1. Cu7In3 in which gold replaces 6 of 28 copper atoms: DFT-r2SCAN (remark: it fails the test of stability) relative volume of formation -8.37 %, formation enthalpy ΔH_f -0.0848 eV/atom, energy relative to the lowest-energy decomposition products 0.056 eV/atom
2. orthorhombic CeSeTe2 in No. 63: r²SCAN+rVV10 E_above_hull 8 meV per atom, E_coh 4.36 eV atom⁻¹, N(E_F) 0.27 per eV per atom, γ_band 2.52 mJ/(mol K²), density 6.73 g cm⁻³, E_form (SOC) -1.353 eV atom⁻¹
3. trigonal Ni3AlSi2 (nickel aluminum silicide) in No. 164: DFT-r2SCAN E_above_hull 88 meV per atom, E_coh 4.94 eV atom⁻¹, N(E_F) 0.22 per eV per atom, γ_band 3.12 mJ/(mol K²), density 6.47 g cm⁻³
4. Ba3SrMg2Si4O14 in Cm: DFT-r2SCAN phonon contribution to the entropy (T = 50 K) 38 J/(mol K), phonon contribution to the entropy (T = 100 K) 130 J/(mol K), phonon contribution to the entropy (T = 200 K) 312 J/(mol K), phonon contribution to the entropy (T = 298 K) 463 J/(mol K), phonon contribution to the entropy (T = 600 K) 804 J/(mol K), phonon contribution to the entropy (T = 1000 K) 1087 J/(mol K)
5. tetragonal Hf-Pd-Al compound HfPd6Al in No. 123: DFT-r2SCAN E_above_hull 3 meV per atom, E_coh 5.09 eV atom⁻¹, N(E_F) 0.32 per eV per atom, γ_band 6.00 mJ/(mol K²), density 11.56 g cm⁻³, E_form (SOC) -0.770 eV atom⁻¹
6. hexagonal Sc3Mg3CuGe2 (scandium magnesium copper germanide) in No. 189: DFT-r2SCAN E_above_hull 0.0 meV per atom, E_coh 3.76 eV atom⁻¹, N(E_F) 0.29 per eV per atom, γ_band 6.12 mJ/(mol K²), density 4.06 g cm⁻³
7. LaRh6GeAs3 in P-6m2: DFT-r2SCAN E_above_hull 0.0 meV per atom, E_coh 5.25 eV atom⁻¹, N(E_F) 0.50 per eV per atom, γ_band 13.0 mJ/(mol K²), density 10.03 g cm⁻³
8. cubic Er-Cu-Au compound ErCu4Au in No. 216: DFT-r2SCAN (remark: 4f levels left out) E_above_hull 0.0 meV per atom, N(E_F) 0.54 per eV per atom, γ_band 7.56 mJ/(mol K²), density 11.86 g cm⁻³, E_form (SOC) -0.379 eV atom⁻¹
9. Zr3RhGa5 in P-62m: DFT-r2SCAN E_above_hull 0.0 meV per atom, E_coh 4.82 eV atom⁻¹, N(E_F) 0.33 per eV per atom, γ_band 7.02 mJ/(mol K²), density 7.79 g cm⁻³
10. ScPSe4 in C2/m: r²SCAN+rVV10 phonon contribution to the entropy (T = 50 K) 30.6 J/(mol K), phonon contribution to the entropy (T = 100 K) 78.6 J/(mol K), phonon contribution to the entropy (T = 200 K) 154.2 J/(mol K), phonon contribution to the entropy (T = 298 K) 206.4 J/(mol K), phonon contribution to the entropy (T = 600 K) 306.0 J/(mol K), phonon contribution to the entropy (T = 1000 K) 381.6 J/(mol K)
11. orthorhombic Mo-Ni-Ag-Al compound MoNiAg2Al6 in No. 38: PBEsol+DMFT Sommerfeld coefficient γ 6.59 mJ/(mol K²)
12. monoclinic BCa2Ir2Si2 in No. 12: r²SCAN, quasi-harmonic to first order, at constant pressure, with the electrons' part, if any r2SCAN isobaric heat capacity at 300 K 152.6 J/(mol K)
13. cubic AuIr5S8 (gold iridium sulfide) in No. 216: DFT-r2SCAN C_V,m at 50 K 78 J/(mol K), C_V,m at 100 K 167 J/(mol K), C_V,m at 200 K 272 J/(mol K), C_V,m at 298 K 309 J/(mol K), C_V,m at 600 K 339 J/(mol K), C_V,m at 1000 K 346 J/(mol K)
14. monoclinic Br8Ga2Ge in No. 12: r²SCAN+rVV10, harmonic first phonon band gap edge ratio from r2SCAN (upper/lower, 1 when there is no gap) 1.11, zero-point energy (r2SCAN) 21.9 meV per atom, entropy of lattice vibrations at 298 K at the r2SCAN level 509 J/(mol K)
15. YCoAl2 in Cmmm: DFT-r2SCAN E_above_hull 69 meV per atom, E_coh 4.45 eV atom⁻¹, N(E_F) 0.39 per eV per atom, γ_band 3.68 mJ/(mol K²), density 4.55 g cm⁻³
16. tetragonal Ba-Pd-Pt-Ga compound Ba2PdPt4Ga3 in No. 115: DFT-r2SCAN E_above_hull 95 meV per atom, E_coh 4.72 eV atom⁻¹, N(E_F) 0.42 per eV per atom, γ_band 9.8 mJ/(mol K²), density 10.9 g cm⁻³, E_form (SOC) -0.747 eV atom⁻¹
17. tetragonal Sc-Rh-Co compound Sc3RhCo2 in No. 139, at a pressure of 3 GPa: PBEsol+DMFT Sommerfeld coefficient γ 9.078 mJ/(mol K²)
18. C15 LaRh2: DFT-r2SCAN dimensionless electron–phonon coupling (EPC) strength λ 0.31, share of the total EPC constant due to the three lowest-frequency phonon branches 21 %, superconducting critical temperature T_c 0.00 K, superconducting Tc from anisotropic theory 0.00 K, electronic specific heat coefficient γ including electron-phonon enhancement 3.9 mJ/(K² mol of formula units), sum of the spin-up and spin-down DOS at the Fermi energy 0.42 per eV per atom [measured: Sommerfeld coefficient 6.39 mJ/(mol K²)]
19. orthorhombic CuSTe2TlZr in No. 63: r²SCAN+rVV10 E_above_hull 5 meV per atom, E_coh 4.27 eV atom⁻¹, N(E_F) 0.015 per eV per atom, γ_band 0.24 mJ/(mol K²), density 7.12 g cm⁻³, E_form (SOC) -0.814 eV atom⁻¹
20. amorphous Al62La38 oxide: r²SCAN+rVV10 (remark: a learned potential made the glass) S_vib at T = 300 K 2.24 k_B per atom, zero-point energy (ZPE) 75.4 meV per atom
21. orthorhombic Co-Ag-Ir compound Co2Ag3Ir3 in No. 38: PBEsol+DMFT Sommerfeld coefficient γ 62.936 mJ/(mol K²)
22. trigonal CaEuAu2Sb2 (calcium europium gold antimonide) in No. 156: r²SCAN+rVV10 E_above_hull 1 meV per atom, E_coh 3.92 eV atom⁻¹, N(E_F) 0.07 per eV per atom, γ_band 1.02 mJ/(mol K²), density 9.06 g cm⁻³, E_form (SOC) -0.953 eV atom⁻¹
23. Sr2CaIrO6 in P21/c: DFT-r2SCAN phonon contribution to the entropy (T = 50 K) 18 J/(mol K), phonon contribution to the entropy (T = 100 K) 64 J/(mol K), phonon contribution to the entropy (T = 200 K) 155 J/(mol K), phonon contribution to the entropy (T = 298 K) 228 J/(mol K), phonon contribution to the entropy (T = 600 K) 382 J/(mol K), phonon contribution to the entropy (T = 1000 K) 505 J/(mol K)
24. monoclinic Al2W3N6 (aluminum tungsten nitride) in No. 8: a learned potential, quasi-harmonic to first order, at constant pressure, without any electrons' part, on a structure that the potential relaxed and DFT didn't heat capacity at constant pressure at 300 K by a learned potential 182 J/(mol K)
25. orthorhombic SrYRh6B4 (strontium yttrium rhodium boride) in No. 47: DFT-r2SCAN E_above_hull 22 meV per atom, E_coh 5.96 eV atom⁻¹, N(E_F) 0.33 per eV per atom, γ_band 9.4 mJ/(mol K²), density 8.73 g cm⁻³
26. orthorhombic Sc-Au-Al compound ScAuAl2 in No. 63: DFT-r2SCAN E_above_hull 55 meV per atom, E_coh 4.28 eV atom⁻¹, N(E_F) 0.46 per eV per atom, γ_band 4.32 mJ/(mol K²), density 6.81 g cm⁻³, E_form (SOC) -0.642 eV atom⁻¹
27. orthorhombic CrF5K2O in No. 63: r²SCAN+U C_V,m at 50 K 58.5 J/(mol K), C_V,m at 100 K 108.9 J/(mol K), C_V,m at 200 K 162.9 J/(mol K), C_V,m at 298 K 188.1 J/(mol K), C_V,m at 600 K 212.4 J/(mol K), C_V,m at 1000 K 219.6 J/(mol K)
28. GdZrO4 in C2/m: PET-OMat, harmonic, at constant volume, on a structure that the potential relaxed and DFT didn't harmonic phonon heat capacity at 298 K calculated with a machine-learned potential 118.8 J/(mol K)
29. rhombohedral Y-Au-Ga-Al compound YAu4Ga2Al in No. 166: DFT-r2SCAN E_above_hull 77 meV per atom, E_coh 3.87 eV atom⁻¹, N(E_F) 0.33 per eV per atom, γ_band 6.24 mJ/(mol K²), density 11.68 g cm⁻³, E_form (SOC) -0.503 eV atom⁻¹
30. orthorhombic FOY in No. 62: DFT-PBEsol softest optical mode frequency at q = 0 (negative if unstable) 64.02 cm-1, orientation-averaged linear thermal expansion coefficient α_L(300 K) 6.924 10⁻⁶/K, mean Gruneisen parameter ⟨γ⟩ (300 K) 0.758, C_p at 300 K 62.28 J/(mol K), entropy S at T = 298.15 K 62.85 J/(mol K)
31. orthorhombic Nb-Pt compound NbPt2 in No. 71: PBEsol+DMFT Sommerfeld coefficient γ 3.885 mJ/(mol K²)
32. Ni13Ga9 with Cu on 1 of 13 Ni sites: DFT-r2SCAN relative volume of formation -14.8 %, formation enthalpy ΔH_f -0.364 eV/atom, energy relative to the lowest-energy decomposition products 0.00025 eV/atom